[r2SCAN+U] β-chromic phosphate: energy above hull = 0.0 meV/atom, density = 3.94 g/cm³
[r2SCAN+U+rVV10] K2HgMnCl6 (space group P-1): energy above hull = 31 meV/atom, density = 3.51 g/cm³, formation energy with spin-orbit coupling = -1.620 eV/atom
[r2SCAN+rVV10] Na3TlIn2Br6 (space group C2/m): energy above hull = 43 meV/atom, cohesive energy = 2.92 eV/atom, density = 4.49 g/cm³, formation energy with spin-orbit coupling = -1.244 eV/atom
[r2SCAN+rVV10] RbLiAg2Br4 (space group I222): energy above hull = 27 meV/atom, cohesive energy = 2.97 eV/atom, density = 4.62 g/cm³
[r2SCAN+U] spinel MnFe2O4 (space group Fd-3m): energy above hull = 0.0 meV/atom, density = 4.93 g/cm³; vs measured: density 4.989 g/cm³ (spinel, calculated from cell)
[DFT (r2SCAN)] K4PbF6 (space group R-3c): energy above hull = 57 meV/atom, cohesive energy = 3.82 eV/atom, density = 3.74 g/cm³, formation energy with spin-orbit coupling = -2.743 eV/atom
[DFT (r2SCAN)] GaPSeS3 (space group P1): energy above hull = 3 meV/atom, cohesive energy = 3.41 eV/atom, density = 3.20 g/cm³
[r2SCAN+rVV10] Cs3Sr2Br4Cl3 (space group Imm2): energy above hull = 45 meV/atom, cohesive energy = 3.74 eV/atom, density = 3.45 g/cm³
[r2SCAN+U] PbNiMo2O8 (space group P-3m1): energy above hull = 53 meV/atom, density = 5.17 g/cm³, formation energy with spin-orbit coupling = -1.728 eV/atom
[r2SCAN+rVV10] C12H32Br2CuO10 (space group P-1): energy above hull = 163 meV/atom, cohesive energy = 4.06 eV/atom, density = 1.84 g/cm³
[DFT (r2SCAN)] Ba2AlSbO6 (space group Fm-3m): energy above hull = 14 meV/atom, cohesive energy = 5.43 eV/atom, density = 6.81 g/cm³, formation energy with spin-orbit coupling = -2.700 eV/atom
[DFT (r2SCAN)] KAsTeO6 (space group P312): energy above hull = 0.0 meV/atom, cohesive energy = 3.97 eV/atom, density = 4.25 g/cm³, formation energy with spin-orbit coupling = -1.401 eV/atom
[DFT (r2SCAN)] Ba2PN3 (space group P-1): energy above hull = 0.0 meV/atom, cohesive energy = 4.75 eV/atom, density = 5.58 g/cm³
[DFT (r2SCAN)] Ga2SbS4 (space group P4/nnc): energy above hull = 0.0 meV/atom, cohesive energy = 3.52 eV/atom, density = 3.82 g/cm³, formation energy with spin-orbit coupling = -0.654 eV/atom
[DFT (r2SCAN)] Na4Sr3P4 (space group Immm): energy above hull = 67 meV/atom, cohesive energy = 2.95 eV/atom, density = 3.01 g/cm³
[r2SCAN+U] MnSbO4 (space group Pnc2): energy above hull = 45 meV/atom, density = 6.11 g/cm³, formation energy with spin-orbit coupling = -1.777 eV/atom
[DFT (r2SCAN)] La3Ta2N5Se2 (space group I4/mmm): energy above hull = 0.0 meV/atom, cohesive energy = 6.54 eV/atom, density = 8.22 g/cm³, formation energy with spin-orbit coupling = -1.813 eV/atom
[r2SCAN+U] MgTi2O4 (space group P1): energy above hull = 23 meV/atom, density = 3.91 g/cm³; vs measured: MgTi2O4 (spinel, Fd-3m): density 4.05 g/cm³ (pycnometry)
[DFT (r2SCAN)] MoO(P2O7) (space group P21/c): energy above hull = 23 meV/atom, cohesive energy = 5.35 eV/atom, density = 2.97 g/cm³
[r2SCAN+U] AcNp2F11 (space group Ibam): energy above hull = 41 meV/atom, density = 5.69 g/cm³
[r2SCAN+rVV10] Ga4AlSb5 (space group R3m): energy above hull = 1 meV/atom, cohesive energy = 3.20 eV/atom, density = 5.31 g/cm³, formation energy with spin-orbit coupling = -0.211 eV/atom
[r2SCAN+rVV10] KMgI2Cl (space group P21/m): energy above hull = 62 meV/atom, cohesive energy = 3.04 eV/atom, density = 3.47 g/cm³, formation energy with spin-orbit coupling = -1.640 eV/atom
[r2SCAN+rVV10] K3IrBr6 (space group P21/c): energy above hull = 32 meV/atom, cohesive energy = 3.24 eV/atom, density = 4.19 g/cm³, formation energy with spin-orbit coupling = -1.309 eV/atom
[r2SCAN+rVV10] K2CuGa3Se6 (space group C2/c): energy above hull = 0.0 meV/atom, cohesive energy = 3.55 eV/atom, density = 4.43 g/cm³